DFT results

ordered Ta0.5Nb0.5C [C2, monoclinic] was studied in GGA-PBEsol, where its cell volume V (32 atoms) equals 351.5 Å³. Within r²SCAN, ThMoB4 [Cmmm, orthorhombic] is found to have a unit cell volume (Z = 4) of 273.4 Å³.